Calculated properties

At the PBEsol, harmonic, at constant volume level, SnHgK2Te4 [I-42m] shows a PBEsol harmonic phonon heat capacity C_V at 298 K of 196.0 J/(mol K). At the PBEsol, harmonic, at constant volume level, Pd2PaGe2 [I4/mmm] (element: Ge) shows a PBEsol harmonic phonon heat capacity C_V at 298 K of 119.0 J/(mol K). At the PBEsol, harmonic, at constant volume level, SrMgBiH [P-3m1] (element: Sr) shows a PBEsol harmonic phonon heat capacity C_V at 298 K of 82.4 J/(mol K). According to PBEsol, harmonic, at constant volume, BeRh2H2 [I4/mmm] has a PBEsol harmonic phonon heat capacity C_V at 298 K of 76.5 J/(mol K).